DFT results

trigonal NbS3SeTa (space group P3m1, No. 156) by DFT-LDA => volume of the conventional unit cell (6 atoms) 110.9 Å³, volume per atom 18.48 Å³